Simulation summary

Compound, Space group, Method, Result
Ca1 F6 Ni1, "P-31c, #163", r²SCAN, total magnetic moment 0.00 μB/formula unit
IrFe2Ni, P4/mmm, PBE, net moment per formula unit 6.82 μB